Computed values

Calculations on SnRuLa$_{3}$ (space group Pm-3m) with r2SCAN meta-GGA yield a cell volume V (Z = 1) of 160.3 Å³.
Calculations on C$_{14}$H$_{8}$N$_{2}$O$_{6}$U (space group P-1) with r2SCAN+rVV10 yield a cell volume V (Z = 1) of 333.9 Å³ and a volume per atom of 10.77 Å³.
With r2SCANh, we obtain for Al$_{3}$ZnLiP$_{4}$ (space group P-42m) a unit cell volume of 168.8 Å³ and a number of formula units Z of 1.
Calculations on CuLa$_{2}$Mg$_{3}$ (space group Pmm2) with HSE03 yield a volume of the unit cell of 159.6 Å³ and a number of formula units Z of 1.